Compound  Space group  Theory  Result
Zr5GeN8  I-4  DFT (PBEsol)  unit cell volume 302.3 Å³; number of atoms in the cell 28; volume per atom 10.80 Å³
ScPt6Al  P4/mmm  r2SCAN meta-GGA  unit cell volume 121.8 Å³; number of atoms in the cell 8; volume per atom 15.23 Å³
ε-FeSi  -  DFT (PBE)  unit cell volume (Z = 4) 87.99 Å³; volume per atom 11.00 Å³
Pb2TeSe  R-3m  r2SCAN+rVV10  unit cell volume (hexagonal axes) 377.4 Å³; number of formula units Z 3; volume per atom 31.45 Å³